Simulation summary

rhombohedral NaBi2SbO6 (R3, no. 146) was studied in HSE06, where its computed direct gap Eg^dir equals 4.44 eV, its computed band-gap energy (incl. SOC) equals 3.72 eV and its computed minimum direct band gap with spin-orbit coupling equals 3.76 eV. Within HSE06, monoclinic La2ZnVO6 (P2_1/c, no. 14) is found to have a computed direct gap Eg^dir of 2.89 eV. triclinic LiSi3BO8 (P1, no. 1) was studied in HSE06, where its computed direct gap Eg^dir equals 7.72 eV and its density equals 2.53 g/cm3. AgBC4N4 (P-43m) was studied in GW (G0W0@r2SCAN), where its computed direct gap Eg^dir equals 7.54 eV, its QP weight at the VBM equals 0.76, its computed band-gap energy (incl. SOC) equals 7.32 eV and its computed minimum direct band gap with spin-orbit coupling equals 7.38 eV. Within r2SCAN, triclinic Nd2Mn3Sb4S12 (P-1, no. 2) (remark: 4f levels left out) is found to have a computed direct gap Eg^dir of 1.43 eV and a computed band-gap energy (incl. SOC) of 1.19 eV. Within HSE06, C8H2O4F4·2H2O (P21/c) is found to have a computed direct gap Eg^dir of 4.12 eV and a computed band-gap energy (incl. SOC) of 4.01 eV. Within r2SCANh, orthorhombic GeWO4 (Pnna, no. 52) is found to have a computed direct gap Eg^dir of 2.32 eV, a computed band-gap energy (incl. SOC) of 2.25 eV, a density of 6.80 g/cm3 and a formation energy with respect to competing phases of 78 meV per atom. Within r2SCAN+rVV10, monoclinic K3NdSm2S6 (C2/m, no. 12) (remark: 4f levels left out) is found to have a computed direct gap Eg^dir of 2.87 eV. Within HSE06, Co2S3 (P21/m) is found to have a computed direct gap Eg^dir of 1.41 eV, a computed band-gap energy (incl. SOC) of 0.59 eV and a computed minimum direct band gap with spin-orbit coupling of 1.40 eV. Within HSE06, monoclinic RbTlAgBr6 (C2, no. 5) is found to have a computed direct gap Eg^dir of 1.30 eV and a computed band-gap energy (incl. SOC) of 1.13 eV. orthorhombic TlLaO3 (Pnma, no. 62) was studied in HSE06, where its computed direct gap Eg^dir equals 1.93 eV. Within revTPSS, cubic FeS2 is found to have a computed direct gap Eg^dir of 0.57 eV. Within HSE06, monoclinic NaAuCl6 (C2/m, no. 12) is found to have a computed direct gap Eg^dir of 3.11 eV, a computed band-gap energy (incl. SOC) of 3.06 eV and a computed minimum direct band gap with spin-orbit coupling of 3.12 eV. Within HSE06, trigonal FeAl2S4 (P-3m1, no. 164) is found to have a computed direct gap Eg^dir of 2.49 eV. rhombohedral Rb3Dy3ZrS8 (R-3m, no. 166) was studied in HSE06 (remark: 4f levels left out), where its computed direct gap Eg^dir equals 2.73 eV. Within HSE06, monoclinic K2ReF7 (C2/c, no. 15) is found to have a computed direct gap Eg^dir of 3.64 eV.